{"formula": "CrB-type NiHf", "xc": "r²SCAN", "r.m.s. amplitude of vibration of hafnium parallel to the a axis at 298 K [angstrom]": 0.073, "root mean square displacement (RMSD) of Hf along the crystallographic b axis at 298 K [angstrom]": 0.073, "rms displacement of Hf along c at 298 K [angstrom]": 0.082, "r.m.s. amplitude of vibration of nickel parallel to the a axis at 298 K [angstrom]": 0.101, "root mean square displacement (RMSD) of Ni along the crystallographic b axis at 298 K [angstrom]": 0.078, "rms displacement of Ni along c at 298 K [angstrom]": 0.071}
{"formula": "IrScGe", "sg": "Pnma", "case": "n-type conduction", "xc": "r2SCAN+SOC", "remark": "The undoped crystal's own electrons and holes change the coefficient by 10 μV/K or more up to 10²¹ per cm³ at 300 K, up to 10²¹ at 600 K and up to 10²¹ at 900 K, and the second set's often at heavier doping and lower temperature too. Those values hang on the overlap, and on giving electrons and holes the same relaxation time. HSE06 gives these bands no gap", "maximum PF/τ at 300 K [×10¹⁰ W/(m K² s)]": 0.36, "maximum PF/τ at 600 K [×10¹⁰ W/(m K² s)]": 1.9, "maximum PF/τ at 900 K [×10¹⁰ W/(m K² s)]": 3.0}
{"formula": "Y2VZnN", "sg": "P4/mmm", "xc": "r²SCAN", "ε′(633 nm)": 0.48, "ε″(633 nm)": 21}
{"formula": "FrF5", "sg": "C2/c", "xc": "r²SCAN", "francium electric field gradient (V_zz) [×10²¹ V/m²]": -11.8, "EFG asymmetry parameter η at the Fr site": 0.73}
{"formula": "NiLa2Ca", "sg": "Cmcm", "xc": "r²SCAN", "calculated bandgap [eV]": 0.00}
{"formula": "AlGaSe3", "sg": "Cmc21", "xc": "r2SCAN+rVV10 shifted to the HSE06 gap", "refractive index at 589 nm for light polarized along a": 2.82, "real part of the refractive index for E ∥ b at 589 nm": 2.70, "index of refraction along c at a wavelength of 589 nm": 2.96}
{"formula": "AgRbB2Cl8", "sg": "R-3", "xc": "r2SCAN+rVV10", "formation energy from the elements [eV per atom]": -1.31}
{"formula": "(111)-oriented Zn2Ni6C surface", "sg": "Fm-3m", "case": "4.2-Å-thick slab", "xc": "HSE", "mean density of states in a window of roughly ±0.2 eV centred on E_F [states/eV per atom]": 0.308}
{"formula": "Hg2CuBSe2S2", "sg": "P-4", "case": "SL with (m, n) = (2, 2)", "xc": "r²SCAN", "optical absorption threshold at 10 per micron [eV]": 1.511, "reflectance R at λ = 589 nm [%]": 34.60, "index of refraction at 589 nm": 3.480, "k (589 nm)": 1.102, "index of refraction at 193 nm": 1.982, "k (193 nm)": 1.631}
{"formula": "C5H10N10O2", "sg": "P-1", "case": "pressure: 0.5 GPa", "xc": "DFT-LDA", "remark": "doubtful", "CBM effective mass [m₀]": 5.90}
{"formula": "chalcopyrite AgAlTe2(103) deposited on hexagonal WSe2(0001)", "xc": "r2SCAN+rVV10 with HSE06 band edges", "VBO (AgAlTe2 relative to WSe2) [eV]": -0.234, "CBO (AgAlTe2 relative to WSe2) [eV]": 0.313}
{"formula": "Sn2SiF8", "sg": "C2/m", "xc": "r2SCAN+rVV10 shifted to the HSE06 gap", "E_onset (direct absorption, α = 1/μm) [eV]": 5.42, "calculated blueshift of the absorption onset from the bandgap [eV]": 0.09, "E_onset (direct absorption, α = 10/μm) [eV]": 5.81, "direct optical absorption coefficient α at λ = 589 nm [per μm]": 0.00, "theoretical maximum power conversion efficiency of a 0.5 μm thick solar cell from direct absorption [%]": 0.0}
{"formula": "Al2CuNiPt2Ti2", "sg": "P-4m2", "case": "pressure: 5 GPa", "xc": "GGA-PBEsol", "a-axis length [angstrom]": 4.255, "unit cell dimension c [angstrom]": 6.002, "mass density [g/cm³]": 10.12, "mean nearest-neighbour distance [angstrom]": 2.595, "shortest Ti–neighbor distance in the first coordination shell [angstrom]": 2.587, "first-shell Ti bond distance (max.) [angstrom]": 2.621}
{"formula": "(0001)-oriented Nb2PbO6 surface", "sg": "P-3", "xc": "r²SCAN", "surface energy per unit area [J/m2]": 0.31}
{"formula": "AlInP2", "sg": "P-4m2", "case": "Al monovacancy, optimal growth conditions for forming the defect", "xc": "r2SCAN with HSE06 band edges", "defect formation energy ΔH_D,q (q = +3, E_F = E_V) [eV]": 1.29, "defect formation energy ΔH_D,q (q = +2, E_F = E_V) [eV]": 1.71, "defect formation energy ΔH_D,q (q = +1, E_F = E_V) [eV]": 1.81, "defect formation energy ΔH_D,q (q = 0, E_F = E_V) [eV]": 3.33, "defect formation energy ΔH_D,q (q = -1, E_F = E_V) [eV]": 4.49, "defect formation energy ΔH_D,q (q = -2, E_F = E_V) [eV]": 5.52}
{"formula": "SiO2(100) (P41212)/cubic GaP(110) junction", "xc": "r2SCAN+rVV10", "closest atomic contact across the interface [angstrom]": 1.66}